Calculated properties

## CrCo₂S₄ in P4̄2m, no. 111
rVV10 results
remark: another spin order may be lower
magnetic moment: 1.84 μB/formula unit

## YPt2B2C in I4/mmm
DFT (r2SCAN) results
magnetic moment: 0.00 μB/formula unit

## RhCo₂Fe in I4̄m2, no. 119
DFT-LDA results
remark: another spin order may be lower
magnetic moment: 4.59 μB/formula unit

## PbNaSb in P6₃mc, no. 186
DFT (r2SCAN) results
magnetic moment: 0.00 μB/formula unit